Calculated properties

## monoclinic SnEuI4 (P2/m)
DFT (r2SCAN) results
remark: the magnetic order is undecided
magnetic moment: 7.00 μB per formula unit

## trigonal GeVCSn (P3m1)
r2SCAN+rVV10 results
remark: not the ground state
magnetic moment: 1.76 μB per formula unit

## orthorhombic PtPa2 (Fmmm)
DFT (r2SCAN) results
magnetic moment: 0.00 μB per formula unit

## orthorhombic Ga4IrFeY2 (Amm2)
HISS results
remark: not the ground state
magnetic moment: 2.80 μB per formula unit

## trigonal Co2NaRb3F8 (P-3m1)
DFT (r2SCAN) results
remark: another spin order may be lower
magnetic moment: 6.01 μB per formula unit

## tetragonal Cu2Y2O5 (P42/m)
r2SCAN+U results
magnetic moment: 0.00 μB per formula unit

## LaCuOSe (P4/nmm)
DFT (r2SCAN) results
magnetic moment: 0.00 μB per formula unit

## trigonal K2SO4 (P-3m1)
DFT (r2SCAN) results
magnetic moment: 0.00 μB per formula unit

## orthorhombic MoWFe2S8 (Imm2)
DFT (LDA) results
remark: another spin order may be lower
magnetic moment: 2.39 μB per formula unit

## monoclinic AlCaSrSbO6 (Pc)
DFT (r2SCAN) results
magnetic moment: 0.00 μB per formula unit

## tetragonal NiPuSi3 (I4mm)
DFT (r2SCAN) results
magnetic moment: 5.21 μB per formula unit

## tetragonal PtBaH4 (I4/mcm)
r2SCAN+rVV10 results
magnetic moment: 0.00 μB per formula unit

## tetragonal NbVO4 (I41md)
PBE+U results
magnetic moment: 2.00 μB per formula unit

## ReBe2 (P6/mmm)
DFT (r2SCAN) results
magnetic moment: 0.00 μB per formula unit

## orthorhombic Pt5Co3 (Pmm2)
DFT (r2SCAN) results
remark: another spin order may be lower
magnetic moment: 7.87 μB per formula unit

## monoclinic Th2CuTe6 (Pm)
r2SCAN+rVV10 results
magnetic moment: 0.00 μB per formula unit

## RhCo (R-3m)
DFT-PBEsol results
remark: another spin order may be lower
magnetic moment: 2.45 μB per formula unit

## FeRuRhGe (F-43m)
DFT-PBEsol results
magnetic moment: 4.26 μB per formula unit

## FeCoPd4Ni5 (Cm)
hybrid DFT (HSE06) results
remark: another spin order may be lower
magnetic moment: 11.32 μB per formula unit

## cubic In4Mn4WCr3Mo4 (P-43m)
DFT-PBEsol results
remark: another spin order may be lower
magnetic moment: 7.99 μB per formula unit

## rhombohedral IrTl6O12 (R-3)
DFT (r2SCAN) results
remark: the magnetic order is undecided
magnetic moment: 3.00 μB per formula unit

## Ca3Co16AlO32 (C2)
r2SCAN+U results
remark: the magnetic order is undecided
magnetic moment: 3.00 μB per formula unit

## tetragonal MnBaSb2 (P4/nmm)
DFT-PBEsol results
magnetic moment: 0.00 μB per formula unit

## hexagonal NiRbCl3 (P63/mmc)
PBEsol0 results
remark: other calculations of this phase find no net moment
magnetic moment: 2.0 μB per formula unit

## cubic AlPtMnTa (F-43m)
DFT (LDA) results
magnetic moment: 0.2 μB per formula unit

## RhPS (Pca21)
r2SCAN+rVV10 results
magnetic moment: 0.00 μB per formula unit

## monoclinic RbCsP2H4 (Pm)
hybrid DFT (HSE06) results
magnetic moment: 0.00 μB per formula unit

## TiNb4Sb2Te2 (C2/m)
r2SCAN+rVV10 results
magnetic moment: 0.00 μB per formula unit

## AuCr2RuO4 (C2/m)
AM05 results
remark: not the ground state
magnetic moment: 6.13 μB per formula unit

## Sc2HfS4 (C2/m)
r2SCAN+rVV10 results
magnetic moment: 0.00 μB per formula unit

## trigonal Ra2SiO4 (P-3m1)
DFT (r2SCAN) results
magnetic moment: 0.00 μB per formula unit

## tetragonal Ca2PF (I41/amd)
DFT (r2SCAN) results
magnetic moment: 0.00 μB per formula unit